{"formula": "YNiSb(110) [F-43m] covered by Co(110) [Fm-3m]", "xc": "r2SCAN+rVV10", "remark": "this method failed a lab check: work of separation", "W_sep [J m⁻²]": 2.82}
{"formula": "Te(10-10) [P3121] covered by ScAs(100) [Fm-3m]", "xc": "r2SCAN+rVV10", "remark": "this method failed a lab check: work of separation", "W_sep [J m⁻²]": 0.48}